DFT-PBEsol gives KBiS₂ (space group C2/c) a unit cell volume of 459.5 Å³ and a number of atoms in the cell of 16. DFT-HSE06 gives Ca₃Ga₂Sn₂SiO₁₂ (space group I4₁/acd) a unit cell volume of 1946 Å³ and a number of atoms in the cell of 160. MACE-MPA-0 (machine-learned potential) gives YLuPBi (space group R3m) a unit cell volume (hexagonal axes) of 310.8 Å³ and a number of atoms in the cell of 12. PET-OMat-S (machine-learned potential) gives In2Si2O7 (space group Fd-3m) a unit cell volume of 869.5 Å³ and a number of atoms in the cell of 88. DFT-r2SCAN predicts that BiMgF7 (space group C2/c) has a unit cell volume (Z = 4) of 439.6 Å³. mBEEF gives NiCu₅ (space group C2/m) a unit cell volume of 133.5 Å³ and a number of atoms in the cell of 12. r2SCAN+rVV10 predicts that Nd₁₁As₁₂Se₁₁ (space group C2/m) has a unit cell volume of 3279 Å³ and a number of formula units Z of 4. DFT-r2SCAN gives Fr₃Pb₂F₇ (space group I4/mmm) a unit cell volume of 587.3 Å³ and a number of formula units Z of 2. optB88-vdW gives HfZrIrW₃ (space group R3m) a unit cell volume (hexagonal axes) of 323.5 Å³ and a number of formula units Z of 3. DFT-r2SCAN predicts that RbCdZrF₇ (space group Cmcm) has a unit cell volume of 645.2 Å³ and a number of atoms in the cell of 40. DFT-PBEsol gives Cs₂PbSnBr₄Cl₂ (space group I4/mmm) a unit cell volume (20 atoms) of 752.2 Å³. rVV10 predicts that C14H12O8S4 (space group P-1) has a unit cell volume of 418.9 Å³ and a number of atoms in the cell of 38. PET-OMat-S (machine-learned potential) gives zinc-blende GaSb a unit cell volume (Z = 4) of 240.2 Å³. r2SCAN+rVV10 gives Cs₂BrCl₅ (space group Pmc2₁) a unit cell volume of 533.9 Å³, a number of formula units Z of 2 and a volume per atom of 33.37 Å³. r2SCAN+rVV10 gives Ti6FeRuRh4 (space group I4/mmm) a unit cell volume (Z = 2) of 341.7 Å³ and a volume per atom of 14.24 Å³. r2SCAN+D3(BJ) gives CsRbAsBr₅ (space group Imm2) a unit cell volume of 596.7 Å³ and a number of atoms in the cell of 16.